ZnCuPdMg (space group F-43m) / DFT-r2SCAN / unscreened Drude plasma energy 8.65 eV / ħω of the lowest plasmon 12.75 eV / quasi-static Q<sub>LSPR</sub> (−ε<sub>1</sub>/ε<sub>2</sub>) at 633 nm 7.8 / solar absorptance of an opaque sample 17 % / T<sub>lum</sub> (film thickness 10 nm) 64 % / average interband ε₂ between 800 and 2500 nm 6.0